First-principles data

Task: estimate the r²SCAN+rVV10 result for cubic PdCu3(100)/cubic TiN(100).
Answer: interface separation energy 2.03 J m⁻², minimum distance across the interface d_min 2.24 angstrom and work function of the film minus that of the substrate 2.15 eV